{"compound": "MnYBa3S6", "space_group": "R-3c", "method": "r2SCAN+rVV10", "field gradient Vzz (Mn) [×10²¹ V/m²]": -0.53, "field gradient's asymmetry (Mn)": 0.00, "quadrupole coupling size (Mn) [MHz]": 4.23, "highest NQR line (Mn) [MHz]": 1.27, "field gradient Vzz (S) [×10²¹ V/m²]": 5.66, "field gradient's asymmetry (S)": 0.14}
{"compound": "Tl4SiS4", "space_group": "Cc", "method": "r2SCAN+rVV10", "field gradient Vzz (Si) [×10²¹ V/m²]": -0.29, "field gradient's asymmetry (Si)": 0.96}
{"compound": "BaCa3Ag2", "space_group": "C2/m", "method": "r2SCAN", "field gradient Vzz (Ba) [×10²¹ V/m²]": -7.06, "field gradient's asymmetry (Ba)": 0.22, "quadrupole coupling size (Ba) [MHz]": 40.3, "highest NQR line (Ba) [MHz]": 20.3}
{"compound": "Al3BC", "space_group": "P63/mmc", "method": "r2SCAN", "field gradient Vzz (B) [×10²¹ V/m²]": 0.55, "field gradient's asymmetry (B)": 0.00, "quadrupole coupling size (B) [MHz]": 0.538, "highest NQR line (B) [MHz]": 0.269, "field gradient Vzz (C) [×10²¹ V/m²]": 0.13, "field gradient's asymmetry (C)": 0.00}